First-principles data

A two-dimensional structure of Mo3 S3 Se1 Te2 in Cm, #8 (2 layers) was studied in HSE06+D3, where its cleaving energy equals 0.41 J m⁻².

Within r2SCAN, the (100) surface of Er4AgAl12 in Im-3m is found to have a surface energy of 1.33 J m⁻².

Ba1 Li1 Na1 Sn1 in F-43m, #216 was studied in r2SCAN, where its αs (opaque sample) equals 57 %, its luminous transmittance of a 10 nm thick film equals 35 % and its mean imaginary dielectric constant ε₂ due to interband transitions at wavelengths of 800 to 2500 nm equals 15.

Within r²SCAN+rVV10, P-4m2 Si3Ge(112) [diamond structure (110)] on Fm-3m HgF2(110) is found to have a work per unit area to separate the interface into two free surfaces of 3.59 J m⁻² and a shortest distance across the interface of 1.63 angstrom.